DFT results

| formula | symmetry | theory | result |
|---|---|---|---|
| Ac2UNpO8 | P-1 | r2SCAN meta-GGA | VB effective density of states at 300 K 1.3e+21 per cm³; energy separation to the next valence band of the same spin 0.47 eV; absolute VBM↑–VBM↓ separation 1.84 eV |
| CuZn3W4O16 | P2 | r2SCAN meta-GGA | VB effective density of states at 300 K 1.5e+20 per cm³; energy separation to the next valence band of the same spin 0.79 eV; absolute VBM↑–VBM↓ separation 0.50 eV |
| Ag5Ni2F12 | C2/m | r²SCAN+U | VB effective density of states at 300 K 1.6e+21 per cm³; energy separation to the next valence band of the same spin 0.00 eV; absolute VBM↑–VBM↓ separation 0.01 eV |
| FeCm4OS6 | P6_3mc | r2SCAN meta-GGA | VB effective density of states at 300 K 4.2e+20 per cm³; energy separation to the next valence band of the same spin 0.00 eV; absolute VBM↑–VBM↓ separation 0.48 eV |
| K2ScNpS4 | P2/m | r²SCAN+rVV10 | VB effective density of states at 300 K 1.1e+19 per cm³; energy separation to the next valence band of the same spin 0.35 eV; absolute VBM↑–VBM↓ separation 2.23 eV |
| CsInNbCl6 | C2/c | r²SCAN+rVV10 | VB effective density of states at 300 K 2.4e+20 per cm³; energy separation to the next valence band of the same spin 0.00 eV; absolute VBM↑–VBM↓ separation 1.27 eV |
| K3Li2RhF9 | P-3m1 | r2SCAN meta-GGA | VB effective density of states at 300 K 1.2e+21 per cm³; energy separation to the next valence band of the same spin 0.00 eV; absolute VBM↑–VBM↓ separation 0.33 eV |
| CrAsTe | P2_13 | r2SCAN meta-GGA | VB effective density of states at 300 K 3.2e+19 per cm³; energy separation to the next valence band of the same spin 0.24 eV; absolute VBM↑–VBM↓ separation 0.17 eV |
| Co3O2(BO3) ludwigite | - | r²SCAN+U | VB effective density of states at 300 K 3.1e+19 per cm³; energy separation to the next valence band of the same spin 0.15 eV; absolute VBM↑–VBM↓ separation 0.23 eV |
| NaSrCrF6 | P2_1/c | r²SCAN+U | VB effective density of states at 300 K 1.8e+21 per cm³; energy separation to the next valence band of the same spin 0.00 eV; absolute VBM↑–VBM↓ separation 2.32 eV |
| Cs2PuO2(OH)2 | P-1 | r2SCAN meta-GGA | VB effective density of states at 300 K 7.7e+20 per cm³; energy separation to the next valence band of the same spin 0.16 eV; absolute VBM↑–VBM↓ separation 1.94 eV |
| CsZnPuSe3 | Cmcm | r²SCAN+rVV10 | VB effective density of states at 300 K 4.6e+19 per cm³; energy separation to the next valence band of the same spin 0.10 eV; absolute VBM↑–VBM↓ separation 1.29 eV |
| Mg30CrVO32 | P4/mmm | r²SCAN+U | VB effective density of states at 300 K 5.5e+20 per cm³; energy separation to the next valence band of the same spin 1.54 eV; absolute VBM↑–VBM↓ separation 0.98 eV |
| CaMoF5 | C2/c | r²SCAN+U | VB effective density of states at 300 K 2.7e+20 per cm³; energy separation to the next valence band of the same spin 0.13 eV |
| C12H14N4NiO6 | P-1 | r²SCAN+rVV10 | VB effective density of states at 300 K 6.4e+20 per cm³; energy separation to the next valence band of the same spin 0.26 eV; absolute VBM↑–VBM↓ separation 0.39 eV |
| K2NaCrF6 | Fm-3m | r²SCAN+U | VB effective density of states at 300 K 2.5e+21 per cm³; energy separation to the next valence band of the same spin 0.00 eV; absolute VBM↑–VBM↓ separation 2.28 eV |
| KGaUBr6 | P-31c | r²SCAN+U | VB effective density of states at 300 K 2.7e+20 per cm³; energy separation to the next valence band of the same spin 0.00 eV; absolute VBM↑–VBM↓ separation 0.25 eV |
| Fe17InO24 | Imm2 | r²SCAN+U | VB effective density of states at 300 K 3.3e+20 per cm³; energy separation to the next valence band of the same spin 0.00 eV; absolute VBM↑–VBM↓ separation 0.91 eV |
| K3Sr2AmO6 | C2/m | r2SCAN meta-GGA | VB effective density of states at 300 K 1.1e+21 per cm³; energy separation to the next valence band of the same spin 0.00 eV; absolute VBM↑–VBM↓ separation 1.03 eV |
| Y5Pa2O12 | C2/m | r2SCAN meta-GGA | VB effective density of states at 300 K 6.5e+20 per cm³; energy separation to the next valence band of the same spin 2.68 eV; absolute VBM↑–VBM↓ separation 2.74 eV |
| CsNiPdF6 | C2 | r²SCAN+U | VB effective density of states at 300 K 8.3e+20 per cm³; energy separation to the next valence band of the same spin 0.98 eV; absolute VBM↑–VBM↓ separation 0.83 eV |
| LaCeO2I2 | P4mm | r²SCAN+rVV10 | VB effective density of states at 300 K 1.2e+21 per cm³; energy separation to the next valence band of the same spin 2.33 eV; absolute VBM↑–VBM↓ separation 2.33 eV |
| NaAgRuF6 | P-31c | r2SCAN meta-GGA | VB effective density of states at 300 K 9.9e+19 per cm³; energy separation to the next valence band of the same spin 0.04 eV; absolute VBM↑–VBM↓ separation 0.51 eV |
| Zn3Mn6O16 | P21 | r²SCAN+U | VB effective density of states at 300 K 4.4e+20 per cm³; energy separation to the next valence band of the same spin 0.00 eV; absolute VBM↑–VBM↓ separation 0.56 eV |